Computed values

compound, symmetry, theory, result
Cu₆In₃Al₂GaO₁₂, "P3̄1m, no. 162", MACE-MPA-0 (machine-learned potential), volume of the unit cell (Z = 1) 300.0 Å³
POF, "P2₁, no. 4", PET-OMat-S+D3(BJ) (machine-learned potential), volume of the unit cell 98.08 Å³; number of atoms in the cell 6